First-principles data

According to GFN1-xTB (tight binding), TiSi3C4 in No. 115 (remark: without LO-TO splitting) has a highest optical phonon frequency at Γ of 767 1/cm. At the HSE06 level, Ca3TeSe2 in P-3m1 shows an electronic part of the relative permittivity (ε_el) of 5.31, a n of 2.30, a double refraction of 0.011, a below-bandgap Fresnel reflectance of 0.156 and an electronic polarizability of 23.4 Å³ per formula unit. According to r2SCAN, CuMgP2O7 in No. 2 has a second-order elastic constant C45 of -12.8 GPa, a second-order elastic constant C46 of 13.0 GPa and a second-order elastic constant C56 of -7.4 GPa. According to r2SCAN+U, MgNi2F6 in No. 162 has an rms displacement of Mg along c at 298 K of 0.074 Å, an rms displacement of Mg perpendicular to c at 298 K of 0.077 Å, an rms displacement of Ni along c at 298 K of 0.081 Å, an rms displacement of Ni perpendicular to c at 298 K of 0.070 Å, an rms displacement of F along c at 298 K of 0.093 Å and an rms displacement of F perpendicular to c at 298 K of 0.088 Å. According to r2SCAN with HSE06 band edges, Al replacing Ge in alpha-Ga4GeO8 has an acceptor level (-/0) above E_v of 1.48 eV and an acceptor level (-/0) below E_c of 2.77 eV. According to HSE06, AgAu5Ga2 in No. 139 (remark: doubtful: it relaxed to a cell whose proportions differ from the given one's by over 8%) has an average volume per atom of 17 A^3/atom. According to r2SCAN+rVV10, C30H28O4S4 in No. 2 has a mean Bader charge on carbon atoms of 0.07 e, a mean Bader charge on hydrogen atoms of 0.08 e, a mean Bader charge on oxygen atoms of -1.17 e and a mean Bader charge on sulfur atoms of 0.12 e. At the LDA level, Pt4Pd6LiZn in I4/mmm (remark: doubtful: it includes the strain energy of another functional's geometry) shows a formation enthalpy of -0.2 eV atom⁻¹. According to r2SCAN, LiYW2O8 in No. 13 has a K/μ of 2.43, a speed of sound (longitudinal) of 4.60 km s⁻¹, a transverse sound velocity of 2.37 km s⁻¹, an average sound speed v_avg of 2.66 km s⁻¹, a Debye temp. of 344 K and a κ_L,min of 0.98 W m⁻¹ K⁻¹. At the r2SCAN level, the (021) surface of Y7ZrW4N16 in P-1 shows a specific surface energy of 1.4 J m⁻². According to r2SCAN, Sc4CoZn in C2/c has a minimum scandium–cobalt bond distance d_min of 2.47 Å and a minimum scandium–zinc bond distance d_min of 2.82 Å. According to r2SCAN, NaCr5S8 in No. 8 has a minimum chromium–sulfur bond distance d_min of 2.33 Å and a minimum sodium–sulfur bond distance d_min of 3.06 Å. At the r2SCAN+rVV10 level, Ca2La4Sb3O2 in No. 139 shows a calcium 3d density of states at the Fermi energy per eV per calcium atom of 0.036, a lanthanum 5d density of states at the Fermi energy per eV per lanthanum atom of 0.53, a lanthanum 4f density of states at the Fermi energy per eV per lanthanum atom of 0.063, an antimony 5s density of states at the Fermi energy per eV per antimony atom of 0.001, an antimony 5p density of states at the Fermi energy per eV per antimony atom of 0.034 and an oxygen 2p density of states at the Fermi energy per eV per oxygen atom of 0.014. According to r2SCAN+U, Li2MnNpCl8 in P2/m has a magnetic moment per atom of 0.0 μB per atom. At the r2SCAN level, CaY4Sb4Te in I4/m shows a magnetic moment per atom of 0.0 μB per atom. According to r2SCAN+rVV10, NbMoNi6 in No. 187 (1 + 1 superlattice) has a computed energy band gap of 0.0 eV. According to HSE06, a (100)-oriented Al4SbAs3 surface in No. 215 (terminated by a half-occupied layer of Al over 2 As, from the bulk band edges) has a surface electron affinity of 4.5 eV. According to SG4, D019 V3Sn (-0.5% biaxial strain in the (0001) plane) has an average DOS within approximately ±0.2 eV of the Fermi level of 1.359 states/eV per atom, an elastic strain energy of 0.774 meV atom⁻¹ and a half-trace of the in-plane stress tensor (compression negative) of -1.469 GPa. According to r2SCAN+rVV10, Ca3Rh2Bi3 in No. 63 has a reflectance at a wavelength of 450 nm of 37 %, a reflectance at a wavelength of 550 nm of 42 %, a reflectance at a wavelength of 633 nm of 47 % and a reflectance at a wavelength of 650 nm of 48 %. According to PBEsol, Ta6NbWC4N4 in No. 42 (+2% uniaxial strain along [010]) has an average DOS within approximately ±0.4 eV of the Fermi level of 0.439 states/eV per atom, an elastic strain energy of 6.363 meV atom⁻¹ and an axial stress under uniaxial loading (tensile positive) of 9.507 GPa. According to HSE06, Tl2Cr2GeS6 in No. 12 has a computed energy band gap of 1.4 eV. According to r2SCAN, hexagonal ScRuSi has a formation enthalpy of -1.0 eV atom⁻¹. At the r2SCAN level, Y5Ru2Rh in No. 140 shows an ω_p of 1.88 eV, an rms Fermi velocity ⟨v_F²⟩^(1/2) of 2.48 ×10⁵ m/s, a ρ_0λ product of 37.3 ×10⁻¹⁶ Ω m², a lowest plasma frequency ω_p of 1.78 eV, a Drude plasma energy (maximum over directions) of 1.92 eV and a figure of merit ρλ along the optimal transport axis of 36.4 ×10⁻¹⁶ Ω m². According to r2SCAN+rVV10, RbGd2AgS4 in No. 63 has a m*_DOS (electrons) of 1.8 m_e, an effective density of states for electrons at T = 300 K of 5.9e+19 cm⁻³, an energy separation to the next conduction band of the same spin of 0.00 eV, a m_h of 0.93 m_e, a m_h* (DOS) of 1.3 m_e and a 300 K effective density of valence-band states N_V of 3.7e+19 cm⁻³.